{"compound": "SnAgBaTe3", "space_group": "P2_1/m", "method": "r2SCAN+rVV10", "electric field gradient (EFG) V_zz at tin nuclei [×10²¹ V/m²]": -6.17, "η of the EFG at Sn": 0.16}
{"compound": "ordered Sr0.5Ca0.5Mg0.5Zn0.5", "space_group": "P4mm", "method": "r2SCAN", "electric field gradient (EFG) V_zz at strontium nuclei [×10²¹ V/m²]": -1.51, "η of the EFG at Sr": 0.00, "Sr quadrupolar coupling constant C_Q (absolute value) [MHz]": 11.1, "highest pure quadrupole resonance frequency of strontium [MHz]": 1.85, "electric field gradient (EFG) V_zz at calcium nuclei [×10²¹ V/m²]": 0.76, "η of the EFG at Ca": 0.00}